BSE on r2SCAN run on Ag2GaBS4 [I-4] finished: linear dichroism of the B K edge = 1.59 Mb